Task: estimate the DFT-r2SCAN result for Fe3PdAs8 (P2/m).
Answer: shear modulus 88 GPa and Young's modulus 210 GPa

Task: estimate the r2SCAN+rVV10 result for LiCa2BiSe4 (P2/m, no. 10).
Answer: nearest neighbours (Li–Se) 2.84 Å, nearest neighbours (Bi–Se) 2.90 Å and nearest neighbours (Ca–Se) 2.90 Å

Task: estimate the DFT-r2SCAN result for K3Er2IrS6 (C2/m, no. 12) (remark: 4f moments left out).
Answer: net magnetic moment 0.00 μB per atom

Q: What does r2SCAN+U give for KPu2I6 (P-31m)?
A: The energy above hull is 0.0 meV/atom and the density is 4.90 g/cm³.

Task: estimate the DFT-r2SCAN result for SrAu (P21/m).
Answer: colour CIELAB (L*) 76, colour CIELAB (a*) 8, colour CIELAB (b*) 22 and colour CIELAB (C*) 23

Q: What does r2SCAN+rVV10 give for S30Te28Ge27As15 glass (remark: a learned potential made the glass)?
A: The density is 4.292 g/cm³, the Young's modulus is 21.3 GPa, the mean coordination is 2.69, the mean bond length is 2.451 Å and the formation energy is -0.0691 eV/atom.

Q: What does DFT-r2SCAN give for HfNiAs (P-6m2, no. 187)?
A: The quadrupole coupling size (Ni) is 8.95 MHz, the highest NQR line (Ni) is 4.47 MHz, the field gradient Vzz (As) is -0.94 ×10²¹ V/m², the field gradient's asymmetry (As) is 0.00, the quadrupole coupling size (As) is 7.09 MHz and the highest NQR line (As) is 3.55 MHz.

Q: What does r2SCAN+rVV10 with HSE06 band edges give for the Os(0001)/1L-ZrS2 junction (remark: this method failed a lab check: a barrier's change between two contacts, against spectra)?
A: The electron barrier is 0.573 eV and the hole barrier is 1.41 eV.

Task: estimate the DFT-r2SCAN result for Mg4TiRh5 (P4/mmm).
Answer: absorption of a small sphere in water (400 to 700 nm) 18 μm²/μm³ and absorption of a small sphere in water (700 to 1350 nm) 6.3 μm²/μm³

Task: estimate the DFT-r2SCAN result for TaMnPd14 (P4/mmm, no. 123).
Answer: sizes of spin moments (with spin-orbit coupling, Mn) 4.18 μB and net spin moment (with spin-orbit coupling) 5.15 μB per formula unit

Q: What does DFT-PBEsol give for gamma-titanium monoaluminide (P4/mmm, no. 123)?
A: The density is 3.94 g/cm³, the energy above competing phases is -24 meV/atom and the states at Fermi level is 0.90 per eV per atom.
When TiAl (γ, P4/mmm) is measured, the density is 3.7 g/cm³.

Q: What does DFT-r2SCAN give for Ca5(BO3)3F (Cm, no. 8)?
A: The refractive indices for light polarised (at θ = 23° from z and φ = 180° from x) is 1.640, the refractive indices for light polarised (along b) is 1.676 and the refractive indices for light polarised (at θ = 67° from z and φ = 0° from x) is 1.692.

Q: What does DFT-r2SCAN give for B2NP (P-4m2) (-2% biaxial strain in the (001) plane)?
A: The lowest optical phonon at the zone centre (negative if imaginary) is 431.9 cm⁻¹, the mean lattice thermal conductivity at 300 K is 156.8 W/(m K), the lattice thermal conductivity across the c axis at 300 K is 157.1 W/(m K), the lattice thermal conductivity along the c axis at 300 K is 156.1 W/(m K) and the mean lattice thermal conductivity at 300 K with a single isotope of each element is 168.2 W/(m K).

Q: What does DFT-r2SCAN give for Rb4IrF10 (I4/m)?
A: The formation energy is -2.27 eV per atom.

Q: What does DFT-r2SCAN give for Fe8Al3 (R-3m, no. 166)?
A: The density is 6.55 g/cm³, the energy above competing phases is 25 meV/atom, the cohesive energy is 4.55 eV/atom and the states at Fermi level is 0.73 per eV per atom.

Q: What does DFT-r2SCAN give for S on As's site next to Se on As's site in zinc-blende GaAs (F-43m) (remark: the host may rearrange around S_As–Se_As(0))?
A: The transition level above valence band (+2/0) is 0.95 eV.

Task: estimate the DFT-r2SCAN result for HfPdCuAl (F-43m, no. 216).
Answer: plasma frequency 4.28 eV, rms Fermi velocity 5.53 ×10⁵ m/s and resistivity times mean free path 15.4 ×10⁻¹⁶ Ω m²

Q: What does r2SCAN+rVV10 and r2SCAN give for WMoTeSe3 (P-6m2)?
A: The elastic constant (C11) is 180 GPa, the elastic constant (C12) is 40.3 GPa, the elastic constant (C13) is 11.1 GPa, the elastic constant (C33) is 47.2 GPa and the elastic constant (C44) is 16.3 GPa.

Q: What does PET-MAD-S 1.6 (machine-learned potential) give for NbTiB4 (P6/mmm, no. 191)?
A: The volume is 8.9 Å³ per atom.

Q: What does r2SCAN + spin-orbit coupling give for electron carriers in barium chromate(VI) (BaCrO4) (Pnma, no. 62) (remark: The electrons are so heavy that they may hop rather than move in bands, which the calculation assumes)?
A: The Seebeck coefficient at 900 K (doping 1e+18 per cm³) is -880 μV/K, the Seebeck coefficient at 900 K (doping 1e+19 per cm³) is -682 μV/K, the Seebeck coefficient at 900 K (doping 1e+20 per cm³) is -483 μV/K and the Seebeck coefficient at 900 K (doping 1e+21 per cm³) is -284 μV/K.

Task: estimate the DFT-PBEsol result for the (001) V9InSn2 surface (Cmcm, no. 63).
Answer: surface energy 1.97 J/m²

Task: estimate the r2SCAN+rVV10 result for CmBr2 (P63/mmc, no. 194).
Answer: sizes of spin moments (with spin-orbit coupling, Cm) 6.94 μB

Q: What does DFT-HSE06 give for c-boron nitride (+0.75% shear, axes [110] and [001])?
A: The calculated band gap is 5.79 eV.
When unstrained BN (cubic (zincblende), F-43m) is measured, the band gap is 6.0 eV (indirect).

Task: estimate the DFT-HSE06 result for a sulfur-on-germanium antisite defect (S_Ge) in argyrodite (Ag8GeS6) (remark: further charges may be stable).
Answer: transition level above valence band (+2/+1) 0.49 eV, transition level below conduction band (+2/+1) 1.04 eV, transition level above valence band (+1/0) 0.55 eV and transition level below conduction band (+1/0) 0.99 eV

Q: What does DFT-r2SCAN give for Sr3SnO4 (Pca21)?
A: The density is 5.23 g/cm³ and the cohesive energy is 5.06 eV/atom.

Task: estimate the DFT-r2SCAN result for ZrTi2Te (Cmcm).
Answer: elastic constant (C11) 177 GPa, elastic constant (C12) 69.9 GPa, elastic constant (C13) 98.7 GPa, elastic constant (C22) 237 GPa, elastic constant (C23) 83.4 GPa and elastic constant (C33) 172 GPa

Q: What does DFT-HSE06 give for interstitial H in SrTiO3 (R-3c) (remark: By its imaginary polar vibration the perfect crystal would distort at 0 K, and these numbers are for the undistorted form)?
A: The transition level above valence band (+1/0) is 3.40 eV and the transition level below conduction band (+1/0) is 0.00 eV.

Q: What does DFT-r2SCAN give for Ti2WAl (P4/mmm, no. 123)?
A: The states at Fermi level with spin-orbit coupling is 0.57 per eV per atom and the cohesive energy with spin-orbit coupling is 5.41 eV/atom.

Task: estimate the DFT-r2SCAN result for Zr4CoGa12 (Im-3m, no. 229).
Answer: unscreened plasma energy of free electrons 4.56 eV, lowest plasmon 15.23 eV, plasmonic quality −ε1/ε2 at 633 nm 0.11, sunlight absorbed by an opaque piece 36 %, daylight through a 10 nm film 23 % and mean interband ε2 from 800 to 2500 nm 48

Task: estimate the r2SCANh result for NaAg15Al16Se8S24 (P1, no. 1).
Answer: net magnetic moment 0.00 μB per atom

Q: What does DFT-HSE06 give for CsKInBi (R3m, no. 160) (P = 1.5 GPa)?
A: The calculated band gap is 0.73 eV.

Q: What does DFT-r2SCAN give for ZnIn2 (I4/mcm)?
A: The field gradient Vzz (Zn) is -2.59 ×10²¹ V/m², the field gradient's asymmetry (Zn) is 0.00, the quadrupole coupling size (Zn) is 7.65 MHz, the highest NQR line (Zn) is 2.29 MHz, the field gradient Vzz (In) is 1.15 ×10²¹ V/m² and the field gradient's asymmetry (In) is 0.64.